DFT results

Within r2SCAN meta-GGA, Ga14O20S (P-1) is found to have a cell volume V of 758.8 Å³ and a number of formula units Z of 2.
Ir₂CuGa₂ (P4/mbm) was studied in r2SCAN meta-GGA, where its cell volume (Z = 2) equals 145.4 Å³.
HfZrSi₂O₈ (I-4m2) was studied in DFT (PBEsol), where its cell volume equals 261.4 Å³ and its number of formula units Z equals 2.
Within r2SCAN+U, Rb₂UI₄Cl₂ (C2/m) is found to have a unit cell volume of 743.2 Å³, a number of formula units Z of 2 and a volume per atom of 41.29 Å³.
Mg3FeO4 (Cmmm) was studied in DFT (PBEsol) (remark: not the ground state), where its cell volume equals 151.5 Å³ and its number of atoms in the cell equals 16.
Within r2SCAN meta-GGA, Rb₂BaIrO₄ (P-4m2) is found to have a unit-cell volume (Z = 1) of 151.2 Å³.
Within PET-OMAD-S (machine-learned potential), rock-salt AlAs (Fm-3m) is found to have a cell volume V (Z = 4) of 144.1 Å³.
Within DFT (PBE), GaAl2P2As (P3m1) is found to have a unit cell volume of 131.4 Å³, a number of formula units Z of 1 and a volume per atom of 21.89 Å³.
Within PET-OMat-S (machine-learned potential), Cd₂SSe (P6₃mc) is found to have a conventional cell volume (8 atoms) of 223.9 Å³.
Within vdW-DF-cx, GaBr₂ (gallium(II) bromide) (P-3m1) is found to have a unit cell volume of 80.12 Å³ and a number of atoms in the cell of 3.
Within DFT (PBE), rock-salt CdTe (Fm-3m) is found to have a unit cell volume of 229.6 Å³ and a number of formula units Z of 4.
GeSi₄ (Cm) was studied in PET-OMat-S (machine-learned potential), where its volume of the unit cell equals 419.6 Å³, its number of formula units Z equals 4 and its volume per atom equals 20.98 Å³.
Within r2SCAN meta-GGA, CaCuSn (Imm2) is found to have a cell volume (36 atoms) of 796.7 Å³.
Sb4TeSe5 (R3m) was studied in r2SCAN+rVV10, where its volume of the unit cell (hexagonal axes) equals 843.6 Å³, its number of formula units Z equals 3 and its volume per atom equals 28.12 Å³.
Within r2SCAN meta-GGA, SnSi₃O₈ (P2/m) is found to have a volume of the conventional unit cell (12 atoms) of 105.7 Å³.
HgPbO₃ (R-3) was studied in MACE-MPA-0 (machine-learned potential), where its conventional cell volume (hexagonal axes, 30 atoms) equals 450.1 Å³ and its volume per atom equals 15.00 Å³.
Within r2SCAN+D3, cubic boron arsenide is found to have a unit cell volume (8 atoms) of 108.1 Å³ and a volume per atom of 13.51 Å³.
Within rVV10, MnCuSe2 (P-4m2) is found to have a unit cell volume (Z = 1) of 85.96 Å³.
Hf2ZrTi3N6 (C2/m) was studied in r2SCAN+SOC, where its volume of the conventional unit cell (24 atoms) equals 255.9 Å³.
Within r2SCAN meta-GGA, AuNbSe₂ (P6₃/mmc) is found to have a unit cell volume (Z = 2) of 171.4 Å³.
Sn₂GeSi (P3m1) was studied in PET-OMat-S (machine-learned potential), where its unit-cell volume equals 231.6 Å³ and its number of formula units Z equals 2.
Rb₂YScSe₄ (P2/m) was studied in DFT-LDA, where its unit cell volume (8 atoms) equals 217.4 Å³.
Within DFT (PBEsol), BaLaFe₄O₇ (I-4) is found to have a cell volume (26 atoms) of 366.1 Å³.
Ta₃TiV₂C₆ (P4mm) was studied in HSE06 hybrid DFT, where its cell volume (12 atoms) equals 122.0 Å³.